First-principles data

r²SCAN predicts that hexagonal Mg7 Y1 in P6̄m2 has a states at the Fermi level of 0.56 per eV per atom.